First-principles data

LDA gives Ba4TeSe3 in R-3m an electron band mass of 0.37 mₑ.

r²SCAN predicts that titanium germanide (Ti2Ge) in P63/mmc has an αs (opaque sample) of 43 %, a luminous transmittance T_lum for a 10 nm thin film of 23 %, a spectral width of the hyperbolic regime of 0.00 eV and an average interband ε₂ between 800 and 2500 nm of 48.

r2SCAN and HSE06 gives AgZn3(CO3)4 in C2 (remark: signs depend on the cell's orientation) a piezoelectric stress coefficient e34 of 0.19 C/m2 and a piezoelectric stress coefficient e36 of -0.13 C/m2.

rMS-RPBEl gives a neutral He interstitial in Hf4GePN2 in P-6m2 (32-atom cell) an electronic density of states near the Fermi level (within about 0.4 eV) of 0.307 states/eV per atom.

r²SCAN gives ScTiSbO6 in P-31c (at a temperature of 600 K) a 3rd-order/2nd-order force ratio in percent for thermal displacements with classical statistics of 19, a four-phonon percentage of the total scattering rate of heat-carrying phonons of 8 and a percentage of lattice thermal conductivity from wave-like tunnelling of 19.

r2SCAN with spin–orbit coupling predicts that HfGeO4 in I41/amd has a valence-band spin-splitting energy of 0.00 meV, a spin-splitting parameter α of the valence band of 0.00 eV Å, a conduction-band spin splitting of 0.00 meV and a SOC-induced spin-splitting parameter α (conduction band) of 0.00 eV Å.

GGA-PBEsol predicts that Cr5Ge3 in I4/mcm has a spin moment per Cr atom of 0.00 μ_B.

r²SCAN predicts that spinel MgRh2O4 in Fd-3m has a Fröhlich coupling constant α for electrons of 0.675, an Eb (electron polaron) of 50 meV, a polaronic electron mass of 0.75 mₑ, a hole Fröhlich coupling constant of 1.52, a hole polaron binding energy of 115 meV and a polaron mass for holes of 4.4 mₑ.

r²SCAN gives Nb3V intermetallic in Cmcm a Vzz(V) of 1.09 ×10²¹ V/m², an electric field gradient asymmetry η at the vanadium nucleus of 0.60, a magnitude of CQ(V) of 1.37 MHz and a highest V NQR frequency of 0.282 MHz.

HSE predicts that a Va_O center in K3VO3S in P21/m (4f site at (0.05, 0.52, 0.24)) has a (+/0) CTL above the VBM of 2.31 eV and a donor ionization energy (+/0) of 2.03 eV.

r2SCAN+rVV10 gives thallium scandium tin telluride (TlScSnTe3) in P21/m a Vzz(Tl) of 12.3 ×10²¹ V/m², an electric field gradient asymmetry η at the thallium nucleus of 0.58, a Vzz(Sc) of -1.38 ×10²¹ V/m², an electric field gradient asymmetry η at the scandium nucleus of 0.08, a magnitude of CQ(Sc) of 7.32 MHz and a highest Sc NQR frequency of 1.57 MHz.

r²SCAN predicts that Ba2CdAl7 intermetallic in P-4m2 has a N(EF) of 0.25 per eV per atom.

r²SCAN gives NaCuS2 in Pnnm a formation energy from the elements of -0.64 eV/atom.

r²SCAN gives Ag5In2 intermetallic in C2/c a N(EF) of 0.31 per eV per atom.

GGA-PBEsol predicts that hafnium molybdenum carbide (Hf3MoC4) in Pmmm has a lowest zone-center optical phonon frequency (negative if imaginary) of 113.9 cm-1.

r2SCAN+rVV10 gives C8H2O3Br2 in P-1 an occupation n_2p per C atom of 2.5, a centre of gravity of the occupied C 2p states with respect to the top of the valence band of -5.28 eV, an occupation n_1s per H atom of 0.7, a centre of gravity of the occupied H 1s states with respect to the top of the valence band of -5.91 eV, an occupation n_2p per O atom of 4.5 and a centre of gravity of the occupied O 2p states with respect to the top of the valence band of -4.04 eV.